Calculated properties

| compound | symmetry | functional | remark | result |
|---|---|---|---|---|
| Se8 Ti1 Zr3 | Imm2, no. 44 | DFT-PBEsol | - | volume of the unit cell (48 atoms) 1198 Å³ |
| Cs3 In3 P2 | R$\bar{3}$m, no. 166 | SevenNet-0 (machine-learned potential) | doubtful: it relaxed to a cell whose proportions differ from the given one's by over 8% | volume of the unit cell (hexagonal axes, 24 atoms) 865.8 Å³ |
| C2 Sn1 Zr1 | P$\bar{4}$m2, no. 115 | PET-OMAD-S (machine-learned potential) | - | volume of the unit cell (Z = 1) 64.67 Å³; volume per atom 16.17 Å³ |
| NiAg2Cu4 | I4mm | EAM (force field) | doubtful: it relaxed to a cell whose proportions differ from the given one's by over 8% | volume of the unit cell 190.9 Å³; number of atoms in the cell 14 |
| TlBiTe2 | R-3m | revTPSS | - | volume of the unit cell (hexagonal axes) 418.8 Å³; number of atoms in the cell 12 |
| Br2 Cr1 I2 V1 | C2/c, no. 15 | r²SCAN+U+rVV10 | - | volume of the unit cell 708.0 Å³; number of atoms in the cell 24 |
| Al1 Ge1 Mo6 | Pm$\bar{3}$, no. 200 | vdW-DF-cx | - | volume of the unit cell 118.9 Å³; number of formula units Z 1 |
| In1 Sc1 Zr1 | I4mm, no. 107 | r²SCAN+D3(BJ) | - | volume of the unit cell 135.1 Å³; number of formula units Z 2 |
| C2 N4 Sn1 | Pn$\bar{3}$m, no. 224 | DFT (LDA) | - | volume of the unit cell 383.0 Å³; number of atoms in the cell 14; volume per atom 27.36 Å³ |
| At2 Ba1 | P$\bar{3}$m1, no. 164 | r²SCAN+D3(BJ) | - | volume of the unit cell 165.0 Å³; number of atoms in the cell 3 |
| Li3WO3F3 | I-4m2 | r²SCAN+rVV10 | - | volume of the unit cell 414.0 Å³; number of atoms in the cell 40 |
| Co4 Ge1 Si3 W2 | Amm2, no. 38 | DFT (r2SCAN) | - | volume of the unit cell 248.3 Å³; number of formula units Z 2 |
| Ce1 Pt1 | Pm$\bar{3}$m, no. 221 | DFT-PBEsol | - | volume of the unit cell (Z = 1) 43.08 Å³ |
| Nb3In | P4/mmm | HISS | - | volume of the unit cell (Z = 1) 74.52 Å³ |
| Mg3 O1 Sn2 Sr3 | P1, no. 1 | DFT-PBEsol | - | volume of the unit cell 230.5 Å³; number of atoms in the cell 9 |
| BaMg16Zn15Te32 | P1 | HSEsol | - | volume of the unit cell 1991 Å³; number of formula units Z 1; volume per atom 31.11 Å³ |